First-principles data

Calculations on hexagonal AgCu5 in P-62m (on the lattice of AgZn5) with DFT-PBEsol (remark: doubtful: a control may not isolate what it is meant to, or may not be quite as described) yield a direction-averaged Drude plasma frequency of 7.460 eV, a ħω_p,ab of 7.467 eV, a free-carrier plasma energy in the c direction of 7.444 eV, a ρ × λ (directional average) of 8.367 10⁻¹⁶ Ω m², a ρλ perpendicular to the c-axis of 8.121 10⁻¹⁶ Ω m² and a ρ0λ along c of 8.906 10⁻¹⁶ Ω m².